First-principles data

PET-OMat-S (machine-learned potential) gives orthorhombic CdPt2Ca2 [Immm] a unit cell volume of 228.8 Å³ and a number of atoms in the cell of 10.
PET-MAD-S 1.6 (machine-learned potential) predicts that tetragonal WTiO5 [I4mm] has a unit cell volume (Z = 2) of 241.0 Å³.
DFT (PBEsol) predicts that tetragonal BSi2As [I-42d] has a unit cell volume (16 atoms) of 258.6 Å³ and a volume per atom of 16.16 Å³.
HSE06 hybrid DFT gives orthorhombic Al2AuPtCa [Fmm2] a volume of the unit cell of 393.9 Å³, a number of atoms in the cell of 20 and a volume per atom of 19.70 Å³.
DFT (PBEsol) gives trigonal ordered Hg0.5Zn0.5S [P3m1] a unit cell volume (4 atoms) of 88.79 Å³.
DFT (PBEsol) gives tetragonal CSi4 [I41/amd] a unit-cell volume (Z = 4) of 312.1 Å³.
CHGNet 0.3.0 (machine-learned potential) predicts that double perovskite tricalcium tungstate has a unit cell volume (Z = 2) of 266.5 Å³ and a volume per atom of 13.33 Å³.
CHGNet 0.3.0 (machine-learned potential) predicts that tetragonal Ti2SnZrPb2Sr2O12 [I4mm] has a unit-cell volume of 541.0 Å³ and a number of atoms in the cell of 40.
Stillinger-Weber (force field) gives trigonal Zn5CdS4Te2 [P3m1] a volume of the unit cell of 282.5 Å³ and a number of formula units Z of 1.
r2SCAN meta-GGA predicts that Ta5WRu4 [P4/mmm] has a unit-cell volume (Z = 1) of 159.4 Å³ and a volume per atom of 15.94 Å³.
r2SCAN meta-GGA predicts that monoclinic RuVP [P21/m] has a unit-cell volume (Z = 6) of 238.7 Å³.
r2SCAN meta-GGA gives monoclinic RhInBi2O6 [P21/c] a unit-cell volume of 263.0 Å³ and a number of formula units Z of 2.
r2SCAN meta-GGA predicts that monoclinic SnFe9 [C2/m] has a unit cell volume of 250.2 Å³ and a number of formula units Z of 2.
MACE-MPA-0 (machine-learned potential) predicts that orthorhombic NbTi2ZrHfN5 [Imm2] has a cell volume V (20 atoms) of 218.3 Å³.
rev-vdW-DF2 gives orthorhombic silver(I) tricyanomethanide (AgC4N3) [Ima2] a unit cell volume (Z = 4) of 489.8 Å³.
PET-MAD-S 1.6 (machine-learned potential) gives bridgmanite (magnesium metasilicate) a unit cell volume (20 atoms) of 162.5 Å³ and a volume per atom of 8.125 Å³.
SevenNet-0 (machine-learned potential) gives trigonal copper(I) gallium oxide (CuGaO2) [P3m1] a volume of the unit cell (4 atoms) of 49.23 Å³ and a volume per atom of 12.31 Å³.
HSE06 hybrid DFT gives tetragonal ZnCdSe2 [P-4m2] a unit cell volume of 103.7 Å³, a number of formula units Z of 1 and a volume per atom of 25.93 Å³.
HSE06+D3 gives monoclinic Ga2InSb3 [Cc] a conventional cell volume (24 atoms) of 705.6 Å³.
r2SCAN meta-GGA gives InSnF3 [P21/c] a unit cell volume of 417.6 Å³ and a number of atoms in the cell of 20.
r2SCAN meta-GGA gives orthorhombic Al3Mo4 [Fmmm] a volume of the conventional unit cell of 425.9 Å³ and a number of atoms in the cell of 28.
r²SCAN+SOC predicts that tetragonal MoHf2Ge2 [P4/mbm] has a conventional cell volume of 173.4 Å³ and a number of atoms in the cell of 10.
rev-vdW-DF2 gives MgIn2Se4 [I-4] a unit-cell volume of 398.3 Å³ and a number of formula units Z of 2.
r2SCAN meta-GGA predicts that Li2BaEuSb2 [P-3m1] has a volume of the unit cell (Z = 1) of 174.9 Å³ and a volume per atom of 29.15 Å³.
r²SCAN+U gives monoclinic barium chromate(V) (Ba3Cr2O8) [C2] a volume of the conventional unit cell of 407.9 Å³ and a number of atoms in the cell of 26.
PET-OMat-S (machine-learned potential) gives CaCrMoO6 [Cm] a unit cell volume (Z = 2) of 281.3 Å³.
HSE06 hybrid DFT predicts that monoclinic W3Sr5O14 [Cc] has a unit cell volume (Z = 4) of 1265 Å³ and a volume per atom of 14.38 Å³.
DFT (PBEsol) predicts that rhombohedral Al4GaP4As [R3m] has a unit-cell volume (hexagonal axes) of 626.1 Å³ and a number of formula units Z of 3.
GFN1-xTB (tight binding) predicts that R8 germanium has a unit cell volume (hexagonal axes, 24 atoms) of 538.1 Å³.
DFT (PBEsol) predicts that monoclinic Al3MgSr2 [Cm] has a cell volume (12 atoms) of 312.5 Å³ and a volume per atom of 26.04 Å³.
DFT (PBEsol) predicts that orthorhombic In2Ca3Ge [Cmmm] has a unit-cell volume of 309.2 Å³ and a number of formula units Z of 2.
DFT (PBEsol) gives orthorhombic CuPt [Pmmn] a cell volume (Z = 2) of 54.03 Å³.